DFT results

We ran r2SCAN+rVV10 on RbCuSb2Cl8 [P-1] and found that its Rb-site Vzz is -2.47 ×10²¹ V/m², its rubidium electric field gradient (EFG) asymmetry parameter is 0.82, its Rb quadrupolar coupling constant CQ (absolute value) is 7.96 MHz, its highest zero-field quadrupole resonance frequency of the Rb nuclei is 4.40 MHz, its Cu-site Vzz is -8.72 ×10²¹ V/m² and its copper electric field gradient (EFG) asymmetry parameter is 0.33. We ran DFT (r2SCAN) on LaCu12Be [Fm-3c] and found that its La-site Vzz is 0.00 ×10²¹ V/m², its Cu-site Vzz is -1.55 ×10²¹ V/m², its copper electric field gradient (EFG) asymmetry parameter is 0.25, its Cu quadrupolar coupling constant CQ (absolute value) is 8.23 MHz, its highest zero-field quadrupole resonance frequency of the Cu nuclei is 4.16 MHz and its Be-site Vzz is 0.00 ×10²¹ V/m². We ran r2SCAN+rVV10 on C26H34Cl2N6O4 [#2] and found that its Cl-site Vzz is 2.64 ×10²¹ V/m², its chlorine electric field gradient (EFG) asymmetry parameter is 0.95, its Cl quadrupolar coupling constant CQ (absolute value) is 5.23 MHz and its highest zero-field quadrupole resonance frequency of the Cl nuclei is 2.98 MHz. When Li4MnNbW2O12 [P1] is calculated with r2SCAN+U, the Mn-site Vzz is -5.16 ×10²¹ V/m², the manganese electric field gradient (EFG) asymmetry parameter is 0.13, the Mn quadrupolar coupling constant CQ (absolute value) is 41.2 MHz, the highest zero-field quadrupole resonance frequency of the Mn nuclei is 12.3 MHz, the Nb-site Vzz is 5.21 ×10²¹ V/m² and the niobium electric field gradient (EFG) asymmetry parameter is 0.61. We ran DFT (r2SCAN) on HfCu5Al7 [#44] and found that its Hf-site Vzz is -4.88 ×10²¹ V/m², its hafnium electric field gradient (EFG) asymmetry parameter is 0.38, its Hf quadrupolar coupling constant CQ (absolute value) is 398 MHz and its highest zero-field quadrupole resonance frequency of the Hf nuclei is 84.0 MHz. When Gd4Te3Se4 [#12] is calculated with r2SCAN+rVV10, the Gd-site Vzz is 4.93 ×10²¹ V/m², the gadolinium electric field gradient (EFG) asymmetry parameter is 0.23, the Gd quadrupolar coupling constant CQ (absolute value) is 151 MHz and the highest zero-field quadrupole resonance frequency of the Gd nuclei is 76.3 MHz. We ran DFT (r2SCAN) on ZnScGaO4 [#160] and found that its Zn-site Vzz is -0.27 ×10²¹ V/m², its zinc electric field gradient (EFG) asymmetry parameter is 0.00, its Zn quadrupolar coupling constant CQ (absolute value) is 0.808 MHz, its highest zero-field quadrupole resonance frequency of the Zn nuclei is 0.242 MHz, its Sc-site Vzz is 4.36 ×10²¹ V/m² and its scandium electric field gradient (EFG) asymmetry parameter is 0.00. When KTlAg2Cl6 [#146] is calculated with r2SCAN+rVV10, the K-site Vzz is 0.84 ×10²¹ V/m², the potassium electric field gradient (EFG) asymmetry parameter is 0.00, the K quadrupolar coupling constant CQ (absolute value) is 1.22 MHz, the highest zero-field quadrupole resonance frequency of the K nuclei is 0.611 MHz, the Tl-site Vzz is -0.56 ×10²¹ V/m² and the thallium electric field gradient (EFG) asymmetry parameter is 0.00. We ran DFT (r2SCAN) on Rb2UO2F4 [#12] and found that its Rb-site Vzz is -2.76 ×10²¹ V/m², its rubidium electric field gradient (EFG) asymmetry parameter is 0.49, its Rb quadrupolar coupling constant CQ (absolute value) is 8.91 MHz, its highest zero-field quadrupole resonance frequency of the Rb nuclei is 4.63 MHz, its U-site Vzz is 85.5 ×10²¹ V/m² and its uranium electric field gradient (EFG) asymmetry parameter is 0.60. We ran DFT (r2SCAN) on YFeNi [Imma] and found that its Y-site Vzz is 2.69 ×10²¹ V/m², its yttrium electric field gradient (EFG) asymmetry parameter is 0.95, its Fe-site Vzz is -4.11 ×10²¹ V/m², its iron electric field gradient (EFG) asymmetry parameter is 0.11, its Ni-site Vzz is -1.36 ×10²¹ V/m² and its nickel electric field gradient (EFG) asymmetry parameter is 0.92. We ran DFT (r2SCAN) on NiMn2N2 [#12] and found that its Ni-site Vzz is -4.48 ×10²¹ V/m², its nickel electric field gradient (EFG) asymmetry parameter is 0.66, its Ni quadrupolar coupling constant CQ (absolute value) is 17.5 MHz and its highest zero-field quadrupole resonance frequency of the Ni nuclei is 9.37 MHz. When Sr2Mn2O5 [Pbam] is calculated with r2SCAN+U, the Sr-site Vzz is 3.46 ×10²¹ V/m², the strontium electric field gradient (EFG) asymmetry parameter is 0.56, the Sr quadrupolar coupling constant CQ (absolute value) is 25.5 MHz, the highest zero-field quadrupole resonance frequency of the Sr nuclei is 4.14 MHz, the Mn-site Vzz is 1.67 ×10²¹ V/m² and the manganese electric field gradient (EFG) asymmetry parameter is 0.21. We ran r2SCAN+rVV10 on La3PoI7 [#156] and found that its La-site Vzz is 2.48 ×10²¹ V/m², its lanthanum electric field gradient (EFG) asymmetry parameter is 0.22, its La quadrupolar coupling constant CQ (absolute value) is 12.3 MHz, its highest zero-field quadrupole resonance frequency of the La nuclei is 2.63 MHz, its Po-site Vzz is 10.7 ×10²¹ V/m² and its polonium electric field gradient (EFG) asymmetry parameter is 0.00. When VMnFe4 [#13] is calculated with DFT (r2SCAN), the V-site Vzz is 1.65 ×10²¹ V/m², the vanadium electric field gradient (EFG) asymmetry parameter is 0.12, the V quadrupolar coupling constant CQ (absolute value) is 2.07 MHz, the highest zero-field quadrupole resonance frequency of the V nuclei is 0.443 MHz, the Mn-site Vzz is 0.84 ×10²¹ V/m² and the manganese electric field gradient (EFG) asymmetry parameter is 0.24. We ran DFT (r2SCAN) on ZrTcSb [#139] and found that its Zr-site Vzz is -4.49 ×10²¹ V/m², its zirconium electric field gradient (EFG) asymmetry parameter is 0.00, its Zr quadrupolar coupling constant CQ (absolute value) is 19.1 MHz, its highest zero-field quadrupole resonance frequency of the Zr nuclei is 5.74 MHz, its Tc-site Vzz is -5.94 ×10²¹ V/m² and its technetium electric field gradient (EFG) asymmetry parameter is 0.37. We ran r2SCAN+rVV10 on TlCuSe [#129] and found that its Tl-site Vzz is 3.25 ×10²¹ V/m², its thallium electric field gradient (EFG) asymmetry parameter is 0.00, its Cu-site Vzz is -0.79 ×10²¹ V/m², its copper electric field gradient (EFG) asymmetry parameter is 0.00, its Cu quadrupolar coupling constant CQ (absolute value) is 4.19 MHz and its highest zero-field quadrupole resonance frequency of the Cu nuclei is 2.10 MHz. We ran r2SCAN+rVV10 on RbSnSeS2 [#2] and found that its Rb-site Vzz is 2.29 ×10²¹ V/m², its rubidium electric field gradient (EFG) asymmetry parameter is 0.29, its Rb quadrupolar coupling constant CQ (absolute value) is 7.41 MHz, its highest zero-field quadrupole resonance frequency of the Rb nuclei is 3.76 MHz, its Sn-site Vzz is -5.64 ×10²¹ V/m² and its tin electric field gradient (EFG) asymmetry parameter is 0.39. We ran r2SCAN+rVV10 on Ca4CdTe5 [#166] and found that its Cd-site Vzz is 0.95 ×10²¹ V/m² and its cadmium electric field gradient (EFG) asymmetry parameter is 0.00. We ran DFT (r2SCAN) on LiMg(NH3)2(BH4)3 [P63/m] and found that its Li-site Vzz is 0.00 ×10²¹ V/m², its Mg-site Vzz is -3.19 ×10²¹ V/m², its magnesium electric field gradient (EFG) asymmetry parameter is 0.00, its Mg quadrupolar coupling constant CQ (absolute value) is 15.3 MHz, its highest zero-field quadrupole resonance frequency of the Mg nuclei is 4.60 MHz and its B-site Vzz is 0.183 ×10²¹ V/m². When ZnGa2SeS3 [#1] is calculated with DFT (r2SCAN), the Zn-site Vzz is 0.99 ×10²¹ V/m², the zinc electric field gradient (EFG) asymmetry parameter is 0.74, the Zn quadrupolar coupling constant CQ (absolute value) is 2.91 MHz, the highest zero-field quadrupole resonance frequency of the Zn nuclei is 0.803 MHz, the Se-site Vzz is -19.6 ×10²¹ V/m² and the selenium electric field gradient (EFG) asymmetry parameter is 0.55. When Cu2AgAu2Zn2 [#12] is calculated with DFT (r2SCAN), the Cu-site Vzz is -1.38 ×10²¹ V/m², the copper electric field gradient (EFG) asymmetry parameter is 0.30, the Cu quadrupolar coupling constant CQ (absolute value) is 7.36 MHz, the highest zero-field quadrupole resonance frequency of the Cu nuclei is 3.73 MHz, the Ag-site Vzz is -4.69 ×10²¹ V/m² and the silver electric field gradient (EFG) asymmetry parameter is 0.12. When Fr3YbF6 [#166] is calculated with DFT (r2SCAN), the F-site Vzz is 1.00 ×10²¹ V/m² and the fluorine electric field gradient (EFG) asymmetry parameter is 0.18. We ran r2SCAN+U on K2NiPuO6 [I4/mmm] and found that its K-site Vzz is -0.43 ×10²¹ V/m², its potassium electric field gradient (EFG) asymmetry parameter is 0.00, its K quadrupolar coupling constant CQ (absolute value) is 0.624 MHz, its highest zero-field quadrupole resonance frequency of the K nuclei is 0.312 MHz, its Ni-site Vzz is 3.89 ×10²¹ V/m² and its nickel electric field gradient (EFG) asymmetry parameter is 0.00. When ScRh2Si [Cmcm] is calculated with DFT (r2SCAN), the Si-site Vzz is 3.01 ×10²¹ V/m² and the silicon electric field gradient (EFG) asymmetry parameter is 0.41.